DFT results

Cr2VS4 (space group Cm) | r2SCAN meta-GGA | 46 component of the elastic stiffness tensor in Voigt notation: 13.0 GPa